## PbTe2 in Pnnm
SevenNet-0 (machine-learned potential) results
unit-cell volume: 234.1 Å³
number of formula units Z: 2

## Li4MoO4 in I4/m
PBE results
unit-cell volume: 192.9 Å³
number of formula units Z: 2

## MgFe6Ga6 in P6/mmm
MACE-MPA-0 (machine-learned potential) results
unit-cell volume (13 atoms): 182.9 Å³

## CdHgSe2 in P3m1
Stillinger-Weber (force field) results
unit-cell volume: 111.7 Å³
number of formula units Z: 1